* BaZnS2 (Pnma, no. 62), T/K = 300: r2SCAN+rVV10 3rd-order/2nd-order force ratio in percent for thermal displacements with classical statistics 23, four-phonon share of heat-carrying phonon scattering in per cent 22, coherences' conductivity κ_C as a percentage of total lattice thermal conductivity 13
* NdZnAsO (P4/nmm, no. 129), T/K = 300: DFT (r2SCAN) 3rd-order/2nd-order force ratio in percent for thermal displacements with classical statistics 18, four-phonon share of heat-carrying phonon scattering in per cent 8, coherences' conductivity κ_C as a percentage of total lattice thermal conductivity 2
* Zn2GeSiN4 (I-42m, no. 121), T/K = 600: DFT (r2SCAN) 3rd-order/2nd-order force ratio in percent for thermal displacements with classical statistics 18, four-phonon share of heat-carrying phonon scattering in per cent 7, coherences' conductivity κ_C as a percentage of total lattice thermal conductivity 1
* CrWO4 (Cmmm), at 600 K: r2SCAN+U 3rd-order/2nd-order force ratio in percent for thermal displacements with classical statistics 18, four-phonon share of heat-carrying phonon scattering in per cent 7, coherences' conductivity κ_C as a percentage of total lattice thermal conductivity 2